formula, space group, case, functional, "defect's formation energy in mid-gap, under the growth that favours it [eV]"
tetragonal La2Pt2O5, "P4_2/m, #84", N on the O site, "the study of a defect (r2SCAN, against HSE06's band edges)", 2.61